La3Mg2Zn (space group P4/mmm) by r2SCAN → elastic constant C11 52.5 GPa, elastic constant C12 32.0 GPa, elastic constant C13 32.9 GPa, elastic constant C33 44.9 GPa, elastic constant C44 35.8 GPa, elastic constant C66 34.6 GPa